Ba2CeCd2As4 (R-3m, No. 166), temperature: 600, bands: hse06, carriers: holes, doping: 19 | phonons at Γ and the response to a field (r2SCAN) | static permittivity, as AMSET was given it: 24.2 | polar phonon's effective energy: 22 meV
K3LaU2Se6 (C2/m, No. 12) | r2SCAN+rVV10 | volume: 31 Å³/atom
NaInSe2 (R-3m, No. 166) | DFT (r2SCAN) | rms displacement at 298 K (Na, c): 0.136 Å | rms displacement at 298 K (Na, perpendicular to c): 0.148 Å | rms displacement at 298 K (In, c): 0.120 Å | rms displacement at 298 K (In, perpendicular to c): 0.096 Å | rms displacement at 298 K (Se, c): 0.103 Å | rms displacement at 298 K (Se, perpendicular to c): 0.100 Å
chalcopyrite MgGeP2 | DFT (r2SCAN) (remark: signs depend on the cell's orientation) | ions' part of the Pockels coefficient (r63): 0.62 pm/V | ions' part of the Pockels coefficient (r41): 0.44 pm/V
Ni2In-type Co2Ge | DFT (r2SCAN) | nearest neighbours (Co–Ge): 2.33 Å | nearest neighbours (Co–Co): 2.45 Å
BaAu2SnGe (P4/nmm, No. 129) | DFT (r2SCAN) | colour CIELAB (L*): 78 | colour CIELAB (a*): -2 | colour CIELAB (b*): 8 | colour CIELAB (C*): 8
SrIn2S4 (Fddd, No. 70), antisite S on the In sublattice (S_In), 32h site at (0.09, 0, 0.95) | hybrid DFT (HSE06) | transition level above valence band (+3/+2): 0.60 eV | transition level below conduction band (+3/+2): 2.61 eV | transition level above valence band (+2/+1): 0.80 eV | transition level below conduction band (+2/+1): 2.42 eV | transition level above valence band (+1/0): 1.21 eV | transition level below conduction band (+1/0): 2.01 eV
SrTcO4I (C2/m, No. 12) | r2SCAN + spin-orbit coupling | valence spin splitting: 0.00 meV | valence spin splitting coefficient α: 0.00 eV Å | conduction spin splitting: 0.00 meV | conduction spin splitting coefficient α: 0.00 eV Å